First-principles data

According to r2SCAN+rVV10, Mg2SiO4(100) with a BaSe(100) overlayer has a work of separation of 1.09 J/m², a shortest distance across of 2.48 Å and an interface dipole of 0.26 eV. According to r2SCAN with spin–orbit coupling, holes in CaPdF6 (R-3, no. 148) (remark: The holes are so heavy that they may hop rather than move in bands, which the calculation assumes) has a highest power factor over relaxation time (300 K) of 10 ×10¹⁰ W/(m K² s), a highest power factor over relaxation time (600 K) of 8.7 ×10¹⁰ W/(m K² s) and a highest power factor over relaxation time (900 K) of 8.1 ×10¹⁰ W/(m K² s). At the DFT-r2SCAN level, YZn11Al (Imm2) shows a formation energy of -0.22 eV/atom. According to r2SCAN+U, CaVF6 (P-1, no. 2) has a shear modulus of 14.6 GPa, a Young's modulus of 27.7 GPa, a Poisson ratio of -0.05, a density of 2.83 g/cm³, a hydrostatic bulk modulus of 5.1 GPa and a universal anisotropy index of 8.2. According to DFT-r2SCAN, BaCrRuP2 (I-4m2, no. 119) has a bulk modulus of 82 GPa. At the a dielectric-dependent hybrid with spin–orbit coupling level, the Sr0.5Ba0.5HfO3/BiInO3 interface on a (001) BaZrO3 substrate shows a hole barrier from the first layer into the second of -0.909 eV, a calculated first layer's gap of 5.913 eV and a calculated second layer's gap of 3.269 eV. According to r2SCAN+rVV10, Ba8Sb5I (I-4, no. 82) has a volume of 41.1 Å³/atom. According to r2SCAN+U and HSE06, MgV5O10 (P1, no. 1) (remark: signs depend on the cell's orientation) has a piezoelectric strain coefficient (d31) of -0.3 pC/N, a piezoelectric strain coefficient (d32) of -0.4 pC/N, a piezoelectric strain coefficient (d33) of -1.5 pC/N, a piezoelectric strain coefficient (d34) of -0.2 pC/N, a piezoelectric strain coefficient (d35) of 2.6 pC/N and a piezoelectric strain coefficient (d36) of 3.0 pC/N.